We ran r2SCAN with HSE06 band edges on a missing S atom in ordered ZnSe₀.₇₅S₀.₂₅ (space group R3m) (remark: further charges may be stable) and found that its ZPL energy for electron capture by the +1 charge state is 1.63 eV, its Franck–Condon shift for electron capture at charge +1 is 1.24 eV, its average vibrational quantum for electron capture by a centre of charge +1 is 12 meV, its lower bound to the Huang-Rhys S factor for electron capture at a centre in charge state +1 is 103.6 and its classical barrier for nonradiative electron capture in the +1 charge state is 0.03 eV.
We ran r2SCAN+rVV10 with HSE06 band edges on In substituting for Cd in Cd(CH₄N₂S)₂(SCN)₂·2H₂O (space group P1̄) and found that its zero-phonon line (ZPL) for hole capture at q = 0 is 2.76 eV, its Franck–Condon relaxation energy on hole trapping by the 0 charge state is 0.94 eV, its mean phonon energy E_ph for capture of a hole by the 0 charge state is 55 meV, its Huang–Rhys factor S (lower bound, hole capture, q = 0) is 16.9, its classical NMP hole-capture barrier (initial charge state 0) is 0.89 eV and its peak emission energy E_em for hole capture at charge 0 (if radiative) is 1.83 eV.
When Zr substituting for Ho in M-type holmium orthotantalate is calculated with r2SCAN with HSE06 band edges, the zero-phonon line (ZPL) for hole capture at q = 0 is 4.72 eV, the Franck–Condon relaxation energy on hole trapping by the 0 charge state is 0.92 eV, the mean phonon energy E_ph for capture of a hole by the 0 charge state is 77 meV, the Huang–Rhys factor S (lower bound, hole capture, q = 0) is 11.9, the classical NMP hole-capture barrier (initial charge state 0) is 3.94 eV and the peak emission energy E_em for hole capture at charge 0 (if radiative) is 3.80 eV.
We ran DFT-HSE06 on a Cr interstitial defect in tetragonal lead(II) titanate (space group P4mm) (remark: further charges may be stable) and found that its ZPL energy for electron capture by the +3 charge state is 2.36 eV, its Franck–Condon shift for electron capture at charge +3 is 0.79 eV, its average vibrational quantum for electron capture by a centre of charge +3 is 77 meV, its lower bound to the Huang-Rhys S factor for electron capture at a centre in charge state +3 is 10.2, its classical barrier for nonradiative electron capture in the +3 charge state is 0.79 eV and its vertical emission energy for radiative electron capture by the +3 state is 1.57 eV.
We ran r2SCAN with HSE06 band edges on S vacancy in La3CuSiS7 (space group P63) (site 6c at 0.12 0.59 0.28) (remark: further charges may be stable) and found that its zero-phonon line (ZPL) for hole capture at q = +1 is 1.56 eV, its Franck–Condon relaxation energy on hole trapping by the +1 charge state is 1.43 eV, its mean phonon energy E_ph for capture of a hole by the +1 charge state is 18 meV, its Huang–Rhys factor S (lower bound, hole capture, q = +1) is 78.0 and its classical NMP hole-capture barrier (initial charge state +1) is 0.00 eV.
When Te on Cd's site in Cd4Te3Se (space group Pmm2) (site 1a at 0 0 0) is calculated with r2SCAN+rVV10 with HSE06 band edges (remark: further charges may be stable), the ZPL energy for electron capture by the +1 charge state is 0.88 eV, the Franck–Condon shift for electron capture at charge +1 is 0.42 eV, the average vibrational quantum for electron capture by a centre of charge +1 is 14 meV, the lower bound to the Huang-Rhys S factor for electron capture at a centre in charge state +1 is 30.5, the classical barrier for nonradiative electron capture in the +1 charge state is 0.13 eV and the vertical emission energy for radiative electron capture by the +1 state is 0.46 eV.
We ran DFT-HSE06 on a missing B atom in h-boron nitride and found that its ZPL energy for electron capture by the 0 charge state is 3.93 eV, its Franck–Condon shift for electron capture at charge 0 is 0.44 eV, its average vibrational quantum for electron capture by a centre of charge 0 is 123 meV, its lower bound to the Huang-Rhys S factor for electron capture at a centre in charge state 0 is 3.6, its classical barrier for nonradiative electron capture in the 0 charge state is 6.94 eV and its vertical emission energy for radiative electron capture by the 0 state is 3.49 eV.
We ran r2SCAN with HSE06 band edges on Al substituting for Zr in ZrO₂ (zirconium(IV) oxide) (space group Pca2₁) (remark: further charges may be stable) and found that its ZPL energy for electron capture by the 0 charge state is 4.36 eV, its Franck–Condon shift for electron capture at charge 0 is 1.28 eV, its average vibrational quantum for electron capture by a centre of charge 0 is 56 meV, its lower bound to the Huang-Rhys S factor for electron capture at a centre in charge state 0 is 22.9, its classical barrier for nonradiative electron capture in the 0 charge state is 1.85 eV and its vertical emission energy for radiative electron capture by the 0 state is 3.08 eV.